chalcopyrite zinc tin nitride by hybrid DFT (HSE06) → unit cell volume (Z = 4) 215.6 Å³
BeWO4 in F-43m by HSEsol → cell volume V 468.0 Å³, number of formula units Z 4
ZnTiF6 in R-3 by DFT (r2SCAN) (remark: doubtful: two programs disagree under PBEsol) → cell volume V (hexagonal axes, 24 atoms) 309.9 Å³
trigonal Rb$_2$NaCoH$_6$ in P-3m1, trigonal by DFT (r2SCAN) → cell volume (10 atoms) 164.8 Å³
rhombohedral Sc$_4$Pd$_2$Al in R-3m, rhombohedral by DFT (r2SCAN) → conventional cell volume (hexagonal axes) 419.6 Å³, number of atoms in the cell 21, volume per atom 19.98 Å³
In2CO in R3m by SevenNet-l3i5 (machine-learned potential) → unit cell volume (hexagonal axes, Z = 3) 203.7 Å³
stannite copper cadmium tin sulphide in I-42m, tetragonal by DFT (PBE) → unit-cell volume (16 atoms) 349.1 Å³
orthorhombic SrCa$_2$Br$_6$ in Pbcn, orthorhombic by r2SCAN+rVV10 → unit cell volume 1203 Å³, number of formula units Z 4, volume per atom 33.43 Å³